{"formula": "tetragonal ScFe3N", "sg": "P4/mmm", "xc": "r2SCAN meta-GGA", "unit-cell volume [Å³]": 61.20, "number of formula units Z": 1}
{"formula": "orthorhombic GaTeCl", "sg": "Pnnm", "xc": "optB86b-vdW", "cell volume V [Å³]": 345.7, "number of formula units Z": 4}
{"formula": "rhombohedral ScCsSe2", "sg": "R-3m", "xc": "DFT (PBEsol)", "cell volume (hexagonal axes) [Å³]": 336.7, "number of atoms in the cell": 12}
{"formula": "Cu3AgZn2Sn2S8", "sg": "P1", "xc": "r²SCAN+SOC", "volume of the unit cell [Å³]": 330.5, "number of atoms in the cell": 16}
{"formula": "tetragonal ScU3Cu8Si8", "sg": "I4mm", "xc": "DFT (PBEsol)", "unit cell volume [Å³]": 600.2, "number of atoms in the cell": 40}
{"formula": "monoclinic Fe4Ga2O9", "sg": "C2/m", "xc": "r²SCAN+U", "cell volume [Å³]": 658.8, "number of formula units Z": 4}
{"formula": "Cd2Hg2SSeTe2", "sg": "Cmm2", "xc": "Stillinger-Weber (force field)", "unit cell volume (16 atoms) [Å³]": 478.9}
{"formula": "monoclinic ZrSiN2O", "sg": "Cc", "xc": "SevenNet-0+D3(BJ) (machine-learned potential)", "volume of the conventional unit cell [Å³]": 313.1, "number of formula units Z": 4, "volume per atom [Å³]": 15.65}
{"formula": "Cs3Y(PO4)2", "sg": "P21", "xc": "r2SCAN meta-GGA", "unit-cell volume [Å³]": 1074, "number of formula units Z": 4}
{"formula": "monoclinic MgZn2CdTe4", "sg": "Pm", "xc": "r²SCAN+SOC", "unit cell volume (8 atoms) [Å³]": 251.9, "volume per atom [Å³]": 31.49}
{"formula": "triclinic NaSb(BF4)F3", "sg": "P1", "xc": "DFT (PBE)", "conventional cell volume (20 atoms) [Å³]": 390.2}
{"formula": "LaCuNiGe2", "sg": "I-4m2", "xc": "r²SCAN+rVV10", "cell volume V (Z = 2) [Å³]": 175.3}
{"formula": "orthorhombic SrFe2O4", "sg": "Pnma", "xc": "r2SCAN meta-GGA", "unit-cell volume (Z = 4) [Å³]": 315.8}
{"formula": "hexagonal ScGaO3", "sg": "P6_3/mmc", "xc": "r2SCAN meta-GGA", "conventional cell volume (10 atoms) [Å³]": 110.9}
{"formula": "Ba2SnPbO6", "sg": "C2/m", "xc": "MACE-MPA-0 (machine-learned potential)", "conventional cell volume (Z = 2) [Å³]": 310.4}
{"formula": "tetragonal GeSb2S2Te2", "sg": "I-4m2", "xc": "PET-OMat-S (machine-learned potential)", "volume of the conventional unit cell [Å³]": 378.8, "number of atoms in the cell": 14}
{"formula": "cubic Ba2Al3O6", "sg": "I-43m", "xc": "r2SCAN meta-GGA", "cell volume V [Å³]": 877.8, "number of atoms in the cell": 44, "volume per atom [Å³]": 19.95}
{"formula": "TiNb3B4", "sg": "Cm", "xc": "SevenNet-l3i5 (machine-learned potential)", "conventional cell volume [Å³]": 181.4, "number of atoms in the cell": 16}
{"formula": "RhSbO4", "sg": "Cmmm", "xc": "HSE06 hybrid DFT", "unit cell volume (Z = 2) [Å³]": 131.8, "volume per atom [Å³]": 10.98}
{"formula": "LuY3O6", "sg": "R-3", "xc": "HSE06 hybrid DFT", "cell volume V (hexagonal axes, Z = 6) [Å³]": 880.8, "volume per atom [Å³]": 14.68}
{"formula": "Mg2AgGaSeS3", "sg": "Cm", "xc": "DFT (PBEsol)", "unit cell volume (Z = 2) [Å³]": 360.4}
{"formula": "Nb8Ta3W", "sg": "C2/m", "xc": "r2SCAN meta-GGA", "unit cell volume (Z = 2) [Å³]": 427.2}
{"formula": "LiSrBi", "sg": "P-62m", "xc": "HSE06 hybrid DFT", "unit-cell volume [Å³]": 267.9, "number of formula units Z": 3, "volume per atom [Å³]": 29.77}
{"formula": "trigonal LiLuP2Se6", "sg": "P-31c", "xc": "r²SCAN+rVV10", "unit-cell volume [Å³]": 493.2, "number of atoms in the cell": 20, "volume per atom [Å³]": 24.66}